{"compound": "MoO2", "space_group": "I4/m", "method": "r²SCAN+U", "cell volume [Å³]": 351.6, "number of atoms in the cell": 24, "volume per atom [Å³]": 14.65}
{"compound": "HfTiGeSi3", "space_group": "C2", "method": "PET-MAD-S 1.6 (machine-learned potential)", "cell volume [Å³]": 185.9, "number of formula units Z": 2}
{"compound": "SrAuAs", "space_group": "P-6m2", "method": "HSE06", "cell volume (Z = 3) [Å³]": 224.0}
{"compound": "Sr2CoScPO3", "space_group": "P4/nmm", "method": "r2SCAN", "cell volume (16 atoms) [Å³]": 246.1}
{"compound": "Ba2Pd3In", "space_group": "R-3m", "method": "r2SCAN", "cell volume (hexagonal axes) [Å³]": 426.4, "number of atoms in the cell": 18}
{"compound": "NH4NO3-II", "method": "r²SCAN+rVV10", "cell volume (18 atoms) [Å³]": 146.2}
{"compound": "TlNi8F24", "space_group": "Pm-3", "method": "r2SCAN", "cell volume [Å³]": 391.4, "number of atoms in the cell": 33}
{"compound": "RuAl", "space_group": "P4/mmm", "method": "LDA", "cell volume [Å³]": 25.77, "number of atoms in the cell": 2, "volume per atom [Å³]": 12.88}
{"compound": "WMo", "space_group": "Fd-3m", "method": "EAM (force field)", "cell volume [Å³]": 253.9, "number of formula units Z": 8, "volume per atom [Å³]": 15.87}
{"compound": "lutetium(III) sulfide (Lu2S3)", "space_group": "R-3c", "method": "r2SCAN", "cell volume (hexagonal axes, Z = 6) [Å³]": 715.2}
{"compound": "LiCaAg2", "space_group": "Fm-3m", "method": "r2SCAN", "cell volume (Z = 4) [Å³]": 340.8, "volume per atom [Å³]": 21.30}
{"compound": "T′-phase lanthanum cuprate", "method": "MS1", "cell volume (14 atoms) [Å³]": 201.7, "volume per atom [Å³]": 14.41}
{"compound": "Mg2LaPt", "space_group": "Cmcm", "method": "SevenNet-l3i5 (machine-learned potential)", "cell volume [Å³]": 379.0, "number of formula units Z": 4}
{"compound": "phosphorus(V) oxide (P2O5)", "space_group": "Fdd2", "method": "PBE", "cell volume (Z = 8) [Å³]": 768.9}
{"compound": "Ca4SbBr5", "space_group": "C2/m", "method": "SevenNet-l3i5 (machine-learned potential)", "cell volume [Å³]": 690.6, "number of formula units Z": 2}
{"compound": "TiTaTc2", "space_group": "Fm-3m", "method": "r2SCAN", "cell volume [Å³]": 245.9, "number of atoms in the cell": 16}
{"compound": "In2CrO3", "space_group": "C2/m", "method": "r²SCAN+U", "cell volume (24 atoms) [Å³]": 469.0}
{"compound": "antifluorite sodium telluride", "method": "vdW-DF-cx", "cell volume (Z = 4) [Å³]": 392.4}
{"compound": "Au2InSnSb2", "space_group": "R3m", "method": "HSE06", "cell volume (hexagonal axes, 18 atoms) [Å³]": 458.9}
{"compound": "palladium(II) selenide (PdSe)", "space_group": "P6_3/mmc", "method": "PBEsol", "cell volume [Å³]": 71.35, "number of formula units Z": 2}
{"compound": "Ca8Mg8GeO4(AsO4)7F8", "space_group": "C2", "method": "r²SCANh", "cell volume [Å³]": 1551, "number of atoms in the cell": 128}
{"compound": "face-centered cubic iridium", "method": "PBE", "cell volume [Å³]": 57.85, "number of atoms in the cell": 4}
{"compound": "HfNi3B2", "space_group": "P6/mmm", "method": "r2SCAN", "cell volume (Z = 1) [Å³]": 61.98}
{"compound": "SrZnPF", "space_group": "P4/nmm", "method": "PBEsol", "cell volume [Å³]": 140.9, "number of atoms in the cell": 8, "volume per atom [Å³]": 17.61}